Computed values

HSE06 gives the complex formed by a B dopant on a C site and F in an interstitial position in 4H-SiC a metastable (0/-1) charge transition level above the VBM of 2.98 eV, a metastable (0/-1) charge transition level below the CBM of 0.16 eV, a metastable (-1/-2) charge transition level above the VBM of 1.40 eV and a metastable (-1/-2) charge transition level below the CBM of 1.74 eV. HSE06 gives the complex formed by an In dopant on a Ga site and an O interstitial in β-Ga₂O₃ a metastable (0/-1) charge transition level above the VBM of 3.18 eV, a metastable (0/-1) charge transition level below the CBM of 1.01 eV, a metastable (-1/-2) charge transition level above the VBM of 2.97 eV and a metastable (-1/-2) charge transition level below the CBM of 1.22 eV. HSE06 gives the complex formed by a C dopant on a N site and a Si-on-N antisite in β-Si₃N₄ (remark: the host may rearrange around C_N–Si_N(+4); C_N–Si_N(+4) may not be converged) a metastable (+4/+3) charge transition level above the VBM of 0.08 eV and a metastable (+4/+3) charge transition level below the CBM of 5.69 eV. HSE06 gives the complex formed by a C dopant on an O site and an In dopant on a Hf site in monoclinic HfO₂ a metastable (+4/+3) charge transition level above the VBM of 1.71 eV, a metastable (+4/+3) charge transition level below the CBM of 3.98 eV, a metastable (+1/0) charge transition level above the VBM of 3.09 eV, a metastable (+1/0) charge transition level below the CBM of 2.60 eV, a metastable (0/-1) charge transition level above the VBM of 3.41 eV and a metastable (0/-1) charge transition level below the CBM of 2.27 eV. r2SCAN predicts that the complex formed by a N dopant on an O site and H in an interstitial position in cubic Y₂O₃ has a metastable (+3/+2) charge transition level above the VBM of 0.45 eV, a metastable (+2/+1) charge transition level above the VBM of 0.34 eV, a metastable (+1/0) charge transition level above the VBM of 0.45 eV, a metastable (0/-1) charge transition level above the VBM of 4.64 eV and a metastable (-1/-2) charge transition level above the VBM of 2.79 eV. HSE06 predicts that La on Al's site next to interstitial Cu in alpha-Al2O3 (R-3c) has a metastable (+1/0) charge transition level above the VBM of 7.31 eV and a metastable (+1/0) charge transition level below the CBM of 0.79 eV. r2SCAN gives the complex formed by a La dopant on a Zr site and a Mg dopant on a Zr site in monoclinic ZrO₂ (P2₁/c) (remark: the host may rearrange around La_Zr–Mg_Zr(-1)) a metastable (-1/-2) charge transition level above the VBM of 1.07 eV.